TaCo4Cu [F-43m] by DFT (r2SCAN) -> size of the spin moment per tantalum atom with spin-orbit interaction included 0.45 μ_B, size of the spin moment per cobalt atom with spin-orbit interaction included 1.65 μ_B, total spin magnetization with SOC 5.51 μB per formula unit
chlorine azide (N3Cl) [Cmc2_1], 2 GPa by r²SCAN+D3(BJ) -> average volume per atom 15 A^3/atom
Hf4BN3 [Pm-3m] by DFT (r2SCAN) -> transport spin polarization (negative if minority spins dominate) 0.00 %, min. plasma freq. over all directions 5.72 eV, largest plasma energy ħω_p along any direction 5.72 eV, ρλ product 12.0 10⁻¹⁶ Ω m², resistivity × electron MFP, best axis 12.0 10⁻¹⁶ Ω m², product of bulk resistivity and mean free path along the least favourable axis 12.0 10⁻¹⁶ Ω m²
Bi3SiS6 [Cmc2_1] by r²SCAN+rVV10 -> bismuth 6s density of states at the Fermi energy per eV per bismuth atom 0.006, bismuth 6p density of states at the Fermi energy per eV per bismuth atom 1.01, silicon 3p density of states at the Fermi energy per eV per silicon atom 0.10, sulfur 3p density of states at the Fermi energy per eV per sulfur atom 0.14